crystal	space group	functional	result
Bi1 Li4 O6 Tl1	P2/c, No. 13	r²SCAN	magnetic moment 0.00 μB/formula unit
Ca4 Cu3 P5 Zn2	P63/mmc, No. 194	r²SCAN+rVV10	net moment 0.00 μB/formula unit
Cd1 In1 O4 Sc1	Pnma, No. 62	r²SCAN	magnetic moment 0.00 μB/formula unit
Bi10Te3	R-3m	r²SCAN+rVV10	magnetic moment 0.00 μB/formula unit
F4 Pb1	P62, No. 171	r²SCAN	total spin moment 0.00 μB per formula unit
Ni4 Sn4 Ta3	I-42m, No. 121	r²SCAN	net magnetisation per formula unit 0.00 Bohr magnetons
B2 HfCo	-	LDA	net magnetic moment 0.00 μB per formula unit
Cl6 Hg2 Sn1	C2/m, No. 12	r²SCAN	total magnetization 0.00 μB per formula unit